DFT results

formula; space group; system; theory; remark; result
Sc2Os3Co; R-3m; -; DFT-r2SCAN; -; formation energy from the elements -0.40 eV per atom
Nb5C2; C2/c; -; DFT-r2SCAN; -; net magnetic moment μ 0.00 μ_B/atom
Ba2BiScTi2O9; Cmmm; -; DFT-r2SCAN; -; CBM effective mass 0.77 m_e
HfTiBiP; P-3m1; -; DFT-r2SCAN; -; "Hf 5d partial density of states at the Fermi level per eV per Hf atom 0.56; Ti 3d partial density of states at the Fermi level per eV per Ti atom 0.44; Bi 6s partial density of states at the Fermi level per eV per Bi atom 0.008; Bi 6p partial density of states at the Fermi level per eV per Bi atom 0.062; P 3p partial density of states at the Fermi level per eV per P atom 0.021"
monoclinic zirconium oxide; -; pair made of a zirconium-site vacancy and hydrogen at an interstitial site; DFT-HSE06; "the host may rearrange around v_Zr–H_i(0); the host may rearrange around v_Zr(0); v_Zr can rearrange into a lower defect"; E_bind for neutral defects (positive = bound) 4.61 eV
Ba4Ir3TaO12; R-3m; -; DFT-r2SCAN; -; "Frohlich constant for electrons 1.84; e⁻ polaron binding energy 91 meV; polaron-renormalized electron effective mass 1.1 m_e; Fröhlich α (holes) 2.78; hole polaron binding energy 139 meV; hole effective mass including the polaron correction 3.9 m_e"
Rh2CuB; Cmcm; -; DFT-r2SCAN; -; "wavelength of the reflectance dip 720 nm; reflectance at the local minimum of the reflection spectrum 51 %"
MoSeS; P-3m1; Ni on Mo's site; r2SCAN+rVV10 with HSE06 band edges; further charges may be stable; "transition level ε(+/0) measured from the VBM 0.06 eV; transition level ε(+/0) measured down from the CBM 1.24 eV; transition level ε(0/-) measured from the VBM 0.53 eV; transition level ε(0/-) measured down from the CBM 0.76 eV; transition level ε(-/2-) measured from the VBM 1.01 eV; transition level ε(-/2-) measured down from the CBM 0.29 eV"
Sr3Ir; P6322; -; r2SCAN+rVV10; -; formation energy from the elements -0.12 eV per atom
TiPd2; Immm; -; DFT-r2SCAN; -; bulk modulus B_0 178 GPa
CaNiAs2; Cmcm; -; DFT-r2SCAN; -; "Ca 3d partial density of states at the Fermi level per eV per Ca atom 0.15; Ni 3d partial density of states at the Fermi level per eV per Ni atom 0.51; As 4s partial density of states at the Fermi level per eV per As atom 0.036; As 4p partial density of states at the Fermi level per eV per As atom 0.31"
CaNi2Cd; R-3m; -; DFT-r2SCAN; -; "average DOS within approximately ±0.2 eV of the Fermi level 0.524 states/eV per atom; mean magnitude of the group velocity on the Fermi surface 5.130 10⁵ m/s"